Calculated properties

Compound; Space group; Case; Functional; Remark; Result
Ba2Se2Te; I4/mmm; -; r2SCAN+rVV10 shifted to the HSE06 gap; -; "calculated onset energy in excess of the band gap Eg 0.57 eV; energy at which direct absorption first reaches 10 per micrometre 2.72 eV; absorption coefficient at 589 nm from direct transitions 0.00 per μm; theoretical maximum power conversion efficiency of a 0.5 μm thick solar cell from direct absorption 8.9 %"
Au2BaS4Sn; C222_1; -; HSE06; -; "HSE06 maximum zone-center phonon frequency without the non-analytical term correction 355 cm^-1; HSE06 integrated intensity of the strongest infrared band 239 km/mol per formula unit; HSE06 total integrated infrared absorption intensity per unit volume 7.02 km/mol per Å³; HSE06 intensity of the strongest IR band as a share of the total IR intensity 16 %; position of the strongest IR peak (HSE06) 337 cm^-1"
GaO5ScSr2; Ima2; vacancy on the Sr sublattice; HSE06; -; "transition level (0/−2) above Ev 0.68 eV; transition level (0/−2) below Ec 3.83 eV"
Fd-3m MgAl2O4(100) on I4/mcm Ba3TiS5(001); -; -; r2SCAN+rVV10; -; "shortest distance across the interface 2.22 Å; interface dipole -1.08 eV"
SrAl4O7 (strontium dialuminate); C2/c; -; r²SCAN; -; static dielectric constant κ 7.2
AlN; R3m; -; r²SCAN; -; "largest linear electro-optic coefficient 1.60 pm/V; maximum electro-optic figure of merit n³r 14.2 pm/V; maximum electro-optic figure of merit n³r/ε (ε along the field) 1.70 pm/V"
ordered Cd0.6Zn0.4S (100); C2; 8.9 Å film; LDA; -; surface ionisation energy 5.99 eV
As2CaGa2; R-3m; -; r²SCAN; -; "mean atoms-in-molecules (AIM) charge on Ca 1.43 e; mean atoms-in-molecules (AIM) charge on Ga 0.54 e; mean atoms-in-molecules (AIM) charge on As -1.26 e"
AuCu4Pd; F-43m; gold-197 Mössbauer spectra; r²SCAN; -; quadrupole splitting ΔEQ of Au 0.00 mm/s
Mg(0001) on B-ended ReB2(0001) (rhenium diboride structure); -; -; r2SCAN+rVV10; -; "ideal work of separation (W_sep) 2.06 J m-2; work of adhesion Wad (at most 2γ_metal) 1.33 J m-2; wetting angle θ 0 °; separation between the metal and substrate slabs 1.81 Å"
CaNaP; F-43m; -; r2SCAN+D3(BJ); -; electron band mass 0.66 mₑ
BRuTa; Pmma; -; r²SCAN; -; "crystallographic density Dx 13.41 g/cc; energy relative to competing phases 15 meV/atom; cohesive energy 7.48 eV atom⁻¹; density of states at the Fermi level 0.53 per eV per atom"
Br6F3Lu2Y; C2/m; -; rVV10; -; incompressibility 27 GPa
Fe2Na3S4; Pnma; -; r²SCAN; -; net magnetic moment μ 0.00 μB/atom
AlO6Y3; Cmc2_1; holes in the valence band; HSE06 + spin-orbit coupling; -; "Seebeck coefficient at room temperature and a carrier concentration of 1e+18 cm⁻³ 652 uV/K; Seebeck coefficient at room temperature and a carrier concentration of 1e+19 cm⁻³ 454 uV/K; Seebeck coefficient at room temperature and a carrier concentration of 1e+20 cm⁻³ 258 uV/K; Seebeck coefficient at room temperature and a carrier concentration of 1e+21 cm⁻³ 75 uV/K"
NaCdBi; F-43m; -; LDA; -; E_f -0.21 eV atom⁻¹
MnSb2Sc; P-3m1; -; r²SCAN; -; net magnetic moment μ 1.00 μB/atom
As2CaMg2; P-3m1; -; r2SCAN + spin-orbit coupling; -; "Sa (undoped, 900 K) -577 uV/K; c-axis Seebeck coefficient αc (undoped, T = 900 K) 589 uV/K"
HfNiPd; I4mm; -; PBEsol; -; incompressibility 178 GPa
CsO8P2Ta; C2/m; -; r²SCAN; -; crystallographic density Dx 4.12 g/cc
CuGaGe2P4; Pmm2; -; r2SCAN+rVV10; -; net magnetic moment μ 0.00 μB/atom
Mn4O8Zn; R-3m; -; r2SCAN+U; -; "298 K rms displacement ⟨u_c²⟩^(1/2) of zinc atoms 0.066 Å; u_rms,⊥c(Zn, 298 K) 0.106 Å; 298 K rms displacement ⟨u_c²⟩^(1/2) of manganese atoms 0.098 Å; u_rms,⊥c(Mn, 298 K) 0.059 Å; 298 K rms displacement ⟨u_c²⟩^(1/2) of oxygen atoms 0.081 Å; u_rms,⊥c(O, 298 K) 0.073 Å"
BaP2O6 (barium metaphosphate); P-31m; -; PBEsol; doubtful; directionally averaged hole effective mass (harmonic mean) 3.333 mₑ
O23Pb8Ti8; Pm; -; r2SCAN+U; -; E_f -2.48 eV atom⁻¹
Cu4PdPt; Cmcm; -; r²SCAN; -; "ε″ (interband, 3 eV) 11; ε″ (interband, 5 eV) 5.4"
SiS2 (silicon disulfide); P2_1/c; -; HSE06; -; calculated VBM–CBM gap 4.28 eV
AgLuSe2; P2_12_12_1; -; HSE06; -; "HSE06 hole complexity factor 1.0; HSE06 hole effective mass along the lightest direction 0.42 mₑ; maximum effective mass of holes over all directions with the HSE06 hybrid functional 0.87 mₑ; smallest HSE06 direct gap between the top two valence bands near the band edge 0.14 eV; assured hole Fermi surface complexity factor (HSE06) 1.0; assured valence-band density of states effective mass at the HSE06 level 0.58 mₑ"
SiC (silicon carbide); -; Si-vacancy-assisted migration of Si-site Sn, 4H, q=0, unpaired electrons: 2; RPA+ on HSE06's orbitals; "The program warned of gap_may_close and lost_moment; this method missed its lab check"; Em in the (0 0 1) plane 6.30 eV
LaAg4Au; F-43m; -; r²SCAN; -; "dip position in the reflection spectrum 560 nm; R at the reflectance dip 46 %"
CuS3SeSn2; R-3m; -; r²SCAN; -; "unscreened plasma energy of the conduction electrons 3.10 eV; minimum Drude plasma frequency over polarization directions 2.81 eV; ħω of the lowest plasmon 0.99 eV; optical transparency window width ΔE above the plasmon 0.23 eV; solar absorptance of an opaque sample 68 %; daylight transmittance of a 10 nm film 52 %"
C13H12Cl2N4OS; P-1; -; r2SCAN + spin-orbit coupling; -; "energy separation of the spin-split valence bands 0.00 meV; VB spin-splitting coefficient α 0.00 eV Å; conduction band spin-splitting energy 0.00 meV; spin-splitting coefficient α for conduction electrons 0.00 eV Å"
orthorhombic silver tantalate; -; holes in the valence band; r2SCAN + spin-orbit coupling; -; "Seebeck coefficient at room temperature and a carrier concentration of 1e+18 cm⁻³ 640 uV/K; Seebeck coefficient at room temperature and a carrier concentration of 1e+19 cm⁻³ 445 uV/K; Seebeck coefficient at room temperature and a carrier concentration of 1e+20 cm⁻³ 273 uV/K; Seebeck coefficient at room temperature and a carrier concentration of 1e+21 cm⁻³ 162 uV/K"